DFT results

- LaPd2 (space group P6/mmm): r2SCAN+SOC formation energy per atom -0.78 eV/atom
- NbLiO₃ (space group Cmcm): r2SCAN+rVV10 formation energy per atom -2.78 eV/atom; vs measured: NbLiO3 (R3c): formation enthalpy = -1338 kJ/mol
- alpha-Ga₂O₃: DFT (PBEsol) formation energy per atom -1.93 eV/atom; vs measured: Ga2O3 (C2/m): formation enthalpy = -255.8 kcal/mol (298 K, combustion)
- CsS (space group Immm): r2SCAN meta-GGA formation energy per atom -1.13 eV/atom
- Mo₄LiS₈ (space group R3m): r2SCAN meta-GGA formation energy per atom -0.97 eV/atom
- CaCs₂GeI₆ (space group Amm2): r2SCAN+rVV10 formation energy per atom -1.37 eV/atom
- ZnNdCsTe₃ (space group Cmcm): DFT (PBE) formation energy per atom -1.11 eV/atom
- SiC (space group P6̄m2): DFT (PBE) formation energy per atom -0.08 eV/atom; vs measured: SiC (phase not stated): formation enthalpy = -65.3 kJ/mol (298 K, marked uncertain)